[r²SCAN] AlNa₃P₂ in #72: high-frequency dielectric constant = 5.69, minimum optical vibrational frequency = 68 cm^-1, maximum phonon frequency ω_max at Γ (with NAC) = 420 cm^-1, in-phase vibration frequency of Na and its periodic replicas = 162 cm^-1
[r²SCAN] CdCa₂As₂ in #36: high-frequency dielectric constant = 9.24
[r²SCAN] ZrLi₂Te₃ in #12: high-frequency dielectric constant = 10.80, minimum optical vibrational frequency = 40 cm^-1, maximum phonon frequency ω_max at Γ (with NAC) = 280 cm^-1, largest principal refractive index = 3.47, largest principal Born effective charge of Zr = 7.10 e
[r²SCAN] double perovskite LuBa₂SbO₆: high-frequency dielectric constant = 4.03, min ω_opt(Γ) = 70 cm^-1, maximum phonon frequency ω_max at Γ (with NAC) = 757 cm^-1
[r²SCAN] AlMgSiN₃ in #9: high-frequency dielectric constant = 4.12, min ω_opt(Γ) = 246 cm^-1, maximum phonon frequency ω_max at Γ (with NAC) = 1042 cm^-1, mean polar phonon frequency = 496 cm^-1
[r²SCAN] SnBrF in Cmcm: high-frequency dielectric constant = 6.06
[r²SCAN] NaAsS₂ in #14: high-frequency dielectric constant = 5.63
[r²SCAN] CdTl₂Se₂ in #72: high-frequency dielectric constant = 9.35
[r²SCAN] Ca₃BN₃ in #123: high-frequency dielectric constant = 4.88, minimum optical vibrational frequency = 109 cm^-1, maximum phonon frequency ω_max at Γ (with NAC) = 1775 cm^-1, polar coupling factor 1/ε(∞) − 1/ε(0) = 0.141
[r²SCAN] delafossite ScCuO₂ in #166: high-frequency dielectric constant = 5.50, min ω_opt(Γ) = 138 cm^-1, maximum phonon frequency ω_max at Γ (with NAC) = 747 cm^-1
[r²SCAN] ordered Ba₀.₅Ca₀.₅TiO₃ in #146: high-frequency dielectric constant = 5.35, min ω_opt(Γ) = 107 cm^-1, maximum phonon frequency ω_max at Γ (with NAC) = 813 cm^-1, mean polar phonon frequency = 169 cm^-1
[r²SCAN] ordered K₀.₅Na₀.₅AlSe₂ in #97: high-frequency dielectric constant = 4.77